Simulation summary

At the GGA-PBEsol level, L12 AgPt₃ [Pm-3m, #221] shows a mean coefficient of linear thermal expansion at room temperature of 9.362 ppm/K, a Grüneisen γ(300 K) of 2.522, a heat capacity Cp at room temperature of 100.80 J/(mol K) and an entropy S at T = 298.15 K of 157.48 J/(mol K).

At the GGA-PBEsol level, 4H-Ge shows a lowest q = 0 optical phonon frequency ν_opt (minus sign if imaginary) of 42.42 cm-1, a mean coefficient of linear thermal expansion at room temperature of 5.912 ppm/K, an in-plane (⊥ c) coefficient of linear thermal expansion at room temperature of 5.751 ppm/K, a linear expansion coefficient α∥c at room temperature of 6.234 ppm/K, a Grüneisen γ(300 K) of 0.715 and a heat capacity Cp at room temperature of 23.21 J/(mol K). In experiments on Ge (Fd-3m), the Grüneisen parameter is 0.7 (single crystal, from expansion and compressibility). In experiments on Ge (diamond (A4), Fd-3m), the linear thermal expansion coefficient is 6 10⁻⁶/K (mean value). In experiments on Ge (diamond, Fd-3m), the linear thermal expansion coefficient is 5.75 10⁻⁶/K and the heat capacity is 23.222 J/(mol K).

At the GGA-PBEsol level, ZnTe [F-43m] shows a mean coefficient of linear thermal expansion at room temperature of 7.804 ppm/K, a Grüneisen γ(300 K) of 0.847, a heat capacity Cp at room temperature of 48.30 J/(mol K) and an entropy S at T = 298.15 K of 81.46 J/(mol K). As measured, ZnTe (F-43m) has a linear thermal expansion coefficient of 8.29 10⁻⁶/K (cubic, 300 K), a Grüneisen parameter of 0.07 (zincblende, low-temperature limit, from thermal expansion), a heat capacity of 51 J/(mol K) (sphalerite, 298 K) and a standard entropy of 82.12 J/(mol K) (298 K, from fit to measured heat capacities, calorimetry).

At the a learned potential, harmonic, on a structure that the potential relaxed and DFT didn't level, LiGdReH₆ [F-43m, #216] (element: H) shows a first phononic band gap edge ratio from a machine-learned interatomic potential (upper/lower, 1 when there is no gap) of 1.44, a vibrational zero-point energy calculated with a machine learning force field of 132.5 meV/atom, a vibrational contribution to the entropy at T = 298 K (ML potential) of 142.2 J/(mol K), a MLIP-predicted mean hydrogen phonon frequency of 995 cm-1 and a one-dimensional root-mean-square displacement of hydrogen at 298 K (MLIP) of 0.187 Å.

At the PET-OMAD-S (machine-learned potential) level, wurtzite AlN [P63mc] shows an entropy S at T = 298.15 K of 21.24 J/(mol K). In experiments on it, the standard entropy is 20.2 J/(mol K) (single crystal, 298 K).

At the GGA-PBEsol level, CsLuS2 [R-3m] shows an entropy S at T = 298.15 K of 150.32 J/(mol K).

According to GGA-PBEsol, CuAu-ordered Ga2AsSb [P-4m2] has a lowest q = 0 optical phonon frequency ν_opt (minus sign if imaginary) of 57.05 cm-1, a mean coefficient of linear thermal expansion at room temperature of 6.448 ppm/K, an in-plane (⊥ c) coefficient of linear thermal expansion at room temperature of 6.591 ppm/K, a linear expansion coefficient α∥c at room temperature of 6.160 ppm/K, a Grüneisen γ(300 K) of 0.744 and a heat capacity Cp at room temperature of 94.72 J/(mol K).

According to r²SCAN, harmonic, at constant volume, LiSr3TaO6 [R-3c] has a harmonic heat capacity CV at 298 K (r2SCAN) of 229 J/(mol K).

According to GGA-PBEsol, AlB2-type TiB2 [P6/mmm] has a mean coefficient of linear thermal expansion at room temperature of 4.627 ppm/K, a Grüneisen γ(300 K) of 1.274, a heat capacity Cp at room temperature of 43.65 J/(mol K) and an entropy S at T = 298.15 K of 26.913 J/(mol K). In the lab, it shows a linear thermal expansion coefficient of 7.8 10⁻⁶/K (mean coefficient), a heat capacity of 44.15 J/(mol K) (298.15 K) and a standard entropy of 28.48 J/(mol K) (298.15 K, adiabatic calorimetry).

At the GGA-PBEsol level, ordered Al₀.₂₅Ga₀.₇₅Sb [P-43m, #215] shows a mean coefficient of linear thermal expansion at room temperature of 5.802 ppm/K, a Grüneisen γ(300 K) of 0.675, a heat capacity Cp at room temperature of 47.22 J/(mol K) and an entropy S at T = 298.15 K of 74.66 J/(mol K).

According to r²SCAN+rVV10, harmonic, AgYSe₂ [P-3m1, #164] (element: Ag) has a r2SCAN ratio of the top to the bottom of the first phonon gap (1 if gapless) of 1, a vibrational zero-point energy at the r²SCAN level of 22.0 meV/atom, a r²SCAN-calculated S_vib at 298 K of 169.6 J/(mol K), a harmonic heat capacity CV at 298 K (r2SCAN) of 96.8 J/(mol K), an average vibrational frequency of Ag (r2SCAN) of 59 cm-1 and a r2SCAN rms vibrational amplitude of Ag per Cartesian direction at 298 K of 0.165 Å.

At the PBEsol, harmonic level, SrCdBiH [P-3m1, #164] (element: Sr) shows an edge ratio ν_high/ν_low of the lowest-frequency vibrational band gap calculated with PBEsol (1 if no gap opens) of 3.03, a zero-point vibrational energy calculated with PBEsol of 47.8 meV/atom, a PBEsol vibrational entropy S_vib at 298 K of 157.6 J/(mol K), a phonon band centre of the Sr sublattice (DFT-PBEsol) of 83 cm-1, a Sr-sublattice mean force constant with the PBEsol functional of 40 N/m and a Sr RMS thermal displacement per Cartesian direction at 0 K from PBEsol of 0.0532 Å.

At the r²SCAN+rVV10, harmonic, at constant volume level, Li3TlCl6 [C2/m] shows a harmonic heat capacity CV at 298 K (r2SCAN) of 233 J/(mol K).

At the GGA-PBEsol level, CsCl-type TiFe shows a mean coefficient of linear thermal expansion at room temperature of 7.321 ppm/K, a Grüneisen γ(300 K) of 1.529, a heat capacity Cp at room temperature of 45.50 J/(mol K) and an entropy S at T = 298.15 K of 48.12 J/(mol K). Experimentally, it has a heat capacity of 46.75 J/(mol K) (298 K) and a standard entropy of 52.7 J/(mol K) (cubic, 298 K).

According to PET-OMAD-S (machine-learned potential), wurtzite ZnS [P63mc] (at 2.5 GPa) has a lowest q = 0 optical phonon frequency ν_opt (minus sign if imaginary) of 67.88 cm-1, a mean coefficient of linear thermal expansion at room temperature of 5.197 ppm/K, an in-plane (⊥ c) coefficient of linear thermal expansion at room temperature of 2.422 ppm/K, a linear expansion coefficient α∥c at room temperature of 10.75 ppm/K, a Grüneisen γ(300 K) of 0.686 and a heat capacity Cp at room temperature of 44.72 J/(mol K). In experiments on ZnS (phase not stated) at ambient pressure, the Grüneisen parameter is 0.63 (298 K) and the heat capacity is 11 cal/(mol K). In experiments on ZnS (wurtzite 2H, P63mc) at ambient pressure, the linear thermal expansion coefficient is 6.2 10⁻⁶/K (298 K, average coefficient).

According to a learned potential, harmonic, on a structure that the potential relaxed and DFT didn't, Zr2Zn [I4/mmm] has a first phononic band gap edge ratio from a machine-learned interatomic potential (upper/lower, 1 when there is no gap) of 1, a vibrational zero-point energy calculated with a machine learning force field of 25.9 meV/atom and a vibrational contribution to the entropy at T = 298 K (ML potential) of 111.3 J/(mol K).